MoTeSe [R3m] | r2SCAN and r2SCAN+rVV10 | largest ω_LO among the polar modes 324 cm⁻¹
C₁₄H₁₀MnN₆Ni [C2/m] | r2SCAN+rVV10 and HSE06 (remark: has imaginary modes) | largest ω_LO among the polar modes 3194 cm⁻¹
SrCuF₆ [P1̄] | r2SCAN and HSE06 | largest ω_LO among the polar modes 656 cm⁻¹
Ba4Ru3O10 [Cmce] | PBEsol+U | largest ω_LO among the polar modes 745 cm⁻¹
chalcopyrite BeGeAs₂ | r2SCAN | largest ω_LO among the polar modes 546 cm⁻¹
LaAs2 [P21/c] | r2SCAN and r2SCAN+rVV10 | largest ω_LO among the polar modes 233 cm⁻¹
lithium hexafluorozirconate [C2/c] | r2SCAN | largest ω_LO among the polar modes 684 cm⁻¹
FeGaF5 [Immm] | r2SCAN+U and HSE06 (remark: has imaginary modes) | largest ω_LO among the polar modes 715 cm⁻¹
MgZnSeS [R3m] | r2SCAN | largest ω_LO among the polar modes 387 cm⁻¹
AgInZrS₄ [Imma] | r2SCAN | largest ω_LO among the polar modes 349 cm⁻¹
Li₂MgBr₄ [Cmmm] | r2SCAN | largest ω_LO among the polar modes 343 cm⁻¹
α-BiBO | r2SCAN | largest ω_LO among the polar modes 1526 cm⁻¹
CuCr₂O₆ [P1̄] | r2SCAN+U and HSE06 | largest ω_LO among the polar modes 1004 cm⁻¹
Li₃Gd(BO₃)₂ [P2₁/c] | r2SCAN and HSE06 | largest ω_LO among the polar modes 1424 cm⁻¹
ZnAl₂GeN₄ [I4̄2m] | r2SCAN | largest ω_LO among the polar modes 858 cm⁻¹
LiBaSb [P6₃/mmc] | r2SCAN and r2SCAN+rVV10 | largest ω_LO among the polar modes 348 cm⁻¹
LaNiO₂(O₂) [P1̄] | r2SCAN+U and HSE06 | largest ω_LO among the polar modes 737 cm⁻¹
Sr₃P₂S₈ [R3̄c] | r2SCAN and r2SCAN+rVV10 | largest ω_LO among the polar modes 587 cm⁻¹
orthorhombic manganese orthovanadate | r2SCAN+U and HSE06 | largest ω_LO among the polar modes 902 cm⁻¹
Rb₂Hg₂PdBr₈ [C2/m] | r2SCAN and r2SCAN+rVV10 | largest ω_LO among the polar modes 254 cm⁻¹
SrLa₂O₄ [Fd3̄m] | r2SCAN | largest ω_LO among the polar modes 502 cm⁻¹
YMnF5 [C2/c] | r2SCAN+U and HSE06 | largest ω_LO among the polar modes 612 cm⁻¹
NiGaF6 [R-3] | r2SCAN+U and PBEsol+U | largest ω_LO among the polar modes 640 cm⁻¹
ordered Cd₀.₅Zn₀.₅O [Pmn2₁] | r2SCAN | largest ω_LO among the polar modes 539 cm⁻¹
Ga2GeTe4 [I-4] | r2SCAN and r2SCAN+rVV10 | largest ω_LO among the polar modes 215 cm⁻¹
CrVO3 [R-3] | r2SCAN+U and HSE06 | largest ω_LO among the polar modes 730 cm⁻¹
Ga2Te3 [I41md] | r2SCAN and r2SCAN+rVV10 | largest ω_LO among the polar modes 261 cm⁻¹
Cd2P3Cl [C2/c] | r2SCAN | largest ω_LO among the polar modes 449 cm⁻¹
manganese metasilicate [P2₁/c] | r2SCAN+U and HSE06 | largest ω_LO among the polar modes 1105 cm⁻¹
zinc chloroborate boracite | r2SCAN | largest ω_LO among the polar modes 1415 cm⁻¹
orthorhombic barium metasilicate | r2SCAN | largest ω_LO among the polar modes 1080 cm⁻¹
AgPdF₄ [C2/m] | r2SCAN and HSE06 | largest ω_LO among the polar modes 593 cm⁻¹